DFT results

- InLu2Ni2 (Cmmm): r2SCAN meta-GGA enthalpy of formation -0.6 eV atom⁻¹
- Rb4Ge(P2Se6)2 (Pca21): RPBE (remark: it relaxed far from the starting structure) enthalpy of formation -0.5 eV atom⁻¹
- chalcopyrite CuGaTe2: r2SCAN+D3(BJ) enthalpy of formation -0.3 eV atom⁻¹; vs measured: formation enthalpy = -168.2 kJ/mol, or -0.4358 eV/atom
- Al2AsP (P-6m2), 1 + 1 superlattice: r2SCAN meta-GGA enthalpy of formation -0.4 eV atom⁻¹
- ordered AuIn0.5Al0.5 (R-3m): r2SCAN meta-GGA enthalpy of formation -0.2 eV atom⁻¹
- AsCdSbSn (R3m): r2SCAN+D3(BJ) enthalpy of formation -0.1 eV atom⁻¹
- AlGaNi2Sn (P2/m), (1+1) SL: r2SCAN meta-GGA enthalpy of formation -0.4 eV atom⁻¹
- BaCaPtSi3 (Fmmm): r2SCAN meta-GGA enthalpy of formation -0.7 eV atom⁻¹
- Ba2S7Si2Zn (C2/c): r2SCAN+rVV10 enthalpy of formation -1.5 eV atom⁻¹
- Cl7Cs2Pa (C2/c): r2SCAN+rVV10 enthalpy of formation -2.3 eV atom⁻¹
- ClI2K7O2 (I4/mmm): r2SCAN+rVV10 enthalpy of formation -1.6 eV atom⁻¹
- Bi4P2Se3 (P-3m1): PBEsol+D3(BJ) enthalpy of formation -0.2 eV atom⁻¹
- AgNiY2 (P2_1/m): r2SCAN meta-GGA enthalpy of formation -0.3 eV atom⁻¹
- Cs2ScTe4Y (P2/m): r2SCAN+rVV10 enthalpy of formation -1.6 eV atom⁻¹
- AgIn3Ti12 (P4/mmm): r2SCAN meta-GGA enthalpy of formation -0.1 eV atom⁻¹
- AlGa3Mn3Ni9 (Pm-3m): r2SCAN meta-GGA enthalpy of formation -0.4 eV atom⁻¹
- AsMoN (Cmc2_1): HSE06 hybrid DFT enthalpy of formation 0.0 eV atom⁻¹
- Zr5Fe2Bi (I4/mcm): r2SCAN meta-GGA enthalpy of formation -0.1 eV atom⁻¹
- hexagonal Laves phase Fe2Sc (P6_3/mmc): RPBE enthalpy of formation -0.2 eV atom⁻¹
- CaNiCu (Imma): r2SCAN meta-GGA enthalpy of formation -0.1 eV atom⁻¹
- Cu2Ge2Sr (I4/mmm): r2SCAN meta-GGA enthalpy of formation -0.4 eV atom⁻¹
- C20H26N4O6 (P-1): r2SCAN+rVV10 enthalpy of formation -0.3 eV atom⁻¹
- CrCuSrTe3 (P2_1/m): r2SCAN+rVV10 enthalpy of formation -0.8 eV atom⁻¹
- Cs2Na12S7 (P-3): r2SCAN meta-GGA enthalpy of formation -1.3 eV atom⁻¹
- Cs2CdGe3S8 (P212121): HSE06+D3 enthalpy of formation -0.8 eV atom⁻¹
- Au5BiSn4 (P3m1): PET-OMAD-S (machine-learned potential) enthalpy of formation -0.1 eV atom⁻¹
- Ho5Ir3 (P4/ncc): r2SCAN meta-GGA enthalpy of formation -0.9 eV atom⁻¹
- Sr2Pt3AuSn4 (P-4m2): r2SCAN meta-GGA enthalpy of formation -0.8 eV atom⁻¹
- YbMnIn5 (P4/mmm): LAK enthalpy of formation -0.3 eV atom⁻¹
- Nb2Si2V (P4/mbm): BEEF-vdW (remark: doubtful: it includes the strain energy of another functional's geometry) enthalpy of formation -0.6 eV atom⁻¹
- AlCa5 (Cmmm): r2SCAN meta-GGA enthalpy of formation 0.0 eV atom⁻¹
- Cu2H3Ni2 (Cmmm): r2SCAN meta-GGA enthalpy of formation 0.0 eV atom⁻¹